1T-zirconium ditelluride [P-3m1] by rev-vdW-DF2 -> unit cell volume 89.20 Å³, number of formula units Z 1, volume per atom 29.73 Å³
TiSiTaC3 [Imm2] by r²SCAN -> unit cell volume 119.7 Å³, number of formula units Z 2, volume per atom 9.972 Å³
PtAgCu6 [P4/mmm] by HSE -> unit cell volume (Z = 1) 105.1 Å³
Ca2TiCrO6 [P4/mmm] by PET-OMat-S (machine-learned potential) -> unit cell volume 113.9 Å³, number of formula units Z 1
Ag3SeI [Cc] by GGA-PBE -> unit cell volume 514.2 Å³, number of atoms in the cell 20, volume per atom 25.71 Å³
Zr2CHF [P3m1] by r2SCAN+rVV10 -> unit cell volume (5 atoms) 60.05 Å³
Eu2PI [R-3m] by r2SCAN+rVV10 -> unit cell volume (hexagonal axes) 372.0 Å³, number of formula units Z 3, volume per atom 31.00 Å³
magnesium thioaluminate [Pna21] by r2SCANh -> unit cell volume 613.2 Å³, number of atoms in the cell 28
Y5SbAs4 [Immm] by GGA-PBEsol -> unit cell volume (20 atoms) 494.2 Å³, volume per atom 24.71 Å³
Nb3SnC [Cmcm] by r²SCAN -> unit cell volume 326.4 Å³, number of atoms in the cell 20, volume per atom 16.32 Å³
Zr5Sn3 [P63/mcm] by r2SCAN0 -> unit cell volume 359.8 Å³, number of formula units Z 2
CrIr4 [I4/m] by r²SCAN -> unit cell volume (10 atoms) 139.3 Å³
Na3TaSe3S [Cm] by HSE -> unit cell volume (Z = 2) 503.2 Å³, volume per atom 31.45 Å³
BaMnPd2 [P4/mmm] by SevenNet-l3i5 (machine-learned potential) -> unit cell volume (4 atoms) 87.13 Å³
Gd3Ga2 [P4/mbm] by r²SCAN -> unit cell volume 260.3 Å³, number of formula units Z 2
Ti2CrPt [Ama2] by r2SCAN+rVV10 (remark: not the ground state; doubtful) -> unit cell volume 239.8 Å³, number of atoms in the cell 16
SrGaH5 [F-43m] by PET-OMAD-S+D3(BJ) (machine-learned potential) -> unit cell volume (Z = 4) 267.8 Å³, volume per atom 9.565 Å³
YScIr [P-62m] by r2SCAN+SOC -> unit cell volume 195.3 Å³, number of formula units Z 3, volume per atom 21.71 Å³
V4IBr7 [P3m1] by BEEF-vdW (remark: not the ground state) -> unit cell volume 350.3 Å³, number of formula units Z 1
Rb2NaRhF6 [Fm-3m] by GGA-PBEsol -> unit cell volume (40 atoms) 610.7 Å³, volume per atom 15.27 Å³
CdHgSSe [Ima2] by r²SCAN -> unit cell volume 880.1 Å³, number of formula units Z 8, volume per atom 27.50 Å³
tetragonal LaOCl [P4/nmm] by r²SCAN -> unit cell volume 118.6 Å³, number of formula units Z 2
SiGeO4 [I-4] by HSE -> unit cell volume 189.8 Å³, number of formula units Z 2
B2SbN [P-4m2] by PET-OMat-S (machine-learned potential) (remark: doubtful: it relaxed to a cell whose proportions differ from the given one's by over 8%) -> unit cell volume 46.84 Å³, number of formula units Z 1